Within r²SCAN, cubic silver oxide (remark: elastically unstable) is found to have a single-crystal elastic constant C11 of 83.6 GPa, a single-crystal elastic constant C12 of 82.3 GPa and a single-crystal elastic constant C44 of -0.8 GPa.
Within r²SCAN, YbPb3 (Pm-3m) is found to have a single-crystal elastic constant C11 of 69.3 GPa, a single-crystal elastic constant C12 of 35.8 GPa and a single-crystal elastic constant C44 of 22.1 GPa.
Within r²SCAN+U+rVV10, VO(SeO3)·H2O (P-1) is found to have a single-crystal elastic constant C24 of 3.7 GPa, a single-crystal elastic constant C25 of 1.9 GPa, a single-crystal elastic constant C26 of 31.9 GPa, a single-crystal elastic constant C34 of -21.5 GPa, a single-crystal elastic constant C35 of -13.5 GPa and a single-crystal elastic constant C36 of 5.1 GPa.
Within r²SCAN, LiAlAs2O7 (C2) is found to have a single-crystal elastic constant C44 of 45.4 GPa, a single-crystal elastic constant C55 of 75.8 GPa, a single-crystal elastic constant C66 of 47.0 GPa, a single-crystal elastic constant C15 of -9.0 GPa, a single-crystal elastic constant C25 of 2.6 GPa and a single-crystal elastic constant C35 of 8.6 GPa.
Within r²SCAN+U, NaMnVO4 (Pnma) is found to have a single-crystal elastic constant C44 of 20.3 GPa, a single-crystal elastic constant C55 of 46.2 GPa and a single-crystal elastic constant C66 of 34.6 GPa.
BaPtS6 (P-1) was studied in r²SCAN+rVV10, where its single-crystal elastic constant C45 equals -3.4 GPa, its single-crystal elastic constant C46 equals -0.1 GPa and its single-crystal elastic constant C56 equals 0.0 GPa.
Within r²SCAN, PrFeSi (P4/nmm) is found to have a single-crystal elastic constant C11 of 138 GPa, a single-crystal elastic constant C12 of 36.1 GPa, a single-crystal elastic constant C13 of 57.7 GPa, a single-crystal elastic constant C33 of 93.3 GPa, a single-crystal elastic constant C44 of 30.4 GPa and a single-crystal elastic constant C66 of 64.4 GPa.
NiNb2Te2O10 (P-1) was studied in r²SCAN+U, where its single-crystal elastic constant C24 equals -10.6 GPa, its single-crystal elastic constant C25 equals -12.2 GPa, its single-crystal elastic constant C26 equals -15.0 GPa, its single-crystal elastic constant C34 equals 4.9 GPa, its single-crystal elastic constant C35 equals 34.4 GPa and its single-crystal elastic constant C36 equals 0.6 GPa.
cubic perovskite CsCaBr3 (Pm-3m) was studied in r²SCAN+rVV10, where its single-crystal elastic constant C11 equals 54.9 GPa, its single-crystal elastic constant C12 equals 9.2 GPa and its single-crystal elastic constant C44 equals 9.6 GPa.
Within r²SCAN+rVV10, silver hexachlororhenate (R-3) is found to have a single-crystal elastic constant C11 of 41.6 GPa, a single-crystal elastic constant C12 of 28.0 GPa, a single-crystal elastic constant C13 of 20.0 GPa, a single-crystal elastic constant C33 of 37.7 GPa, a single-crystal elastic constant C44 of 9.7 GPa and a single-crystal elastic constant C14 of 0.8 GPa.
AgCu2TaSe4 (P-42m) was studied in r²SCAN+rVV10 and r²SCAN, where its single-crystal elastic constant C11 equals 75.9 GPa, its single-crystal elastic constant C12 equals 17.4 GPa, its single-crystal elastic constant C13 equals 14.7 GPa, its single-crystal elastic constant C33 equals 65.1 GPa, its single-crystal elastic constant C44 equals 11.1 GPa and its single-crystal elastic constant C66 equals 20.3 GPa.
BaCaFeF7 (P2/c) was studied in r²SCAN+U, where its single-crystal elastic constant C11 equals 99.6 GPa, its single-crystal elastic constant C12 equals 48.7 GPa, its single-crystal elastic constant C13 equals 41.7 GPa, its single-crystal elastic constant C22 equals 89.1 GPa, its single-crystal elastic constant C23 equals 41.0 GPa and its single-crystal elastic constant C33 equals 127 GPa.